Computed values

ZrMoN2 [P-6m2] by PBEsol => entropy at 298.15 K 76.44 J/(mol K)
PS$_2$ScSe$_2$ [No. 2] by r²SCAN+rVV10 => vibrational entropy (50 K) 21.0 J/(mol K), vibrational entropy (100 K) 60.6 J/(mol K), vibrational entropy (200 K) 129.0 J/(mol K), vibrational entropy (298 K) 178.8 J/(mol K), vibrational entropy (600 K) 276.6 J/(mol K), vibrational entropy (1000 K) 351.0 J/(mol K)